First-principles data

AgCl6CsHf (space group P-31c, #163) | r2SCAN+rVV10 shifted to the HSE06 gap | refractive index at 589 nm (across c): 1.73 | refractive index at 589 nm (along c): 1.71
Ca2Cl9CuRb3 (space group C2/m, #12) | r2SCAN+rVV10 shifted to the HSE06 gap | refractive index at 589 nm (along b): 1.68 | refractive index at 589 nm (at 36° from a): 1.68 | refractive index at 589 nm (at 39° from c): 1.71